Simulation summary

Q: What does HSE06 give for tetragonal LiCaZnAlO₄ in I4̄, No. 82?
A: The total magnetic moment is 0.00 μB/formula unit.

Q: What does HSE06 give for cubic CaPt₃Ti₄O₁₂ in Im3̄, No. 204?
A: The total magnetic moment is 0.00 μB/formula unit.

Task: estimate the r²SCAN result for monoclinic LaTe₂ in C2/m, No. 12.
Answer: total magnetic moment 0.00 μB/formula unit

Q: What does r2SCAN+U give for LiAgV2Cl6 in R3?
A: The total magnetic moment is 0.00 μB/formula unit.

Q: What does r2SCAN+rVV10 give for monoclinic PbThF₈ in Pc, No. 7?
A: The total magnetic moment is 0.00 μB/formula unit.

Q: What does HSE06 give for tetragonal MnFe₄Al₃ in P4/mmm, No. 123 (remark: doubtful: it relaxed to a cell whose proportions differ from the given one's by over 8%)?
A: The total magnetic moment is 14.77 μB/formula unit.

Task: estimate the r²SCAN result for orthorhombic NaCaP in Pnma, No. 62.
Answer: total magnetic moment 0.00 μB/formula unit

Q: What does r²SCAN give for tetragonal BaReIrB₂ in I4̄m2, No. 119?
A: The total magnetic moment is 0.00 μB/formula unit.

Q: What does vdW-DF2 give for double perovskite In₂MnNiO₆?
A: The total magnetic moment is 5.0 μB/formula unit.

Task: estimate the r²SCAN result for RbIr4GaAl2Si in P4/nmm.
Answer: total magnetic moment 0.00 μB/formula unit

Q: What does r²SCAN give for orthorhombic InGa₂AlO₆ in Pna2₁, No. 33?
A: The total magnetic moment is 0.00 μB/formula unit.

Task: estimate the r²SCAN result for cubic Nb₁₂Ge₃Sb in Fm3̄, No. 202.
Answer: total magnetic moment 0.00 μB/formula unit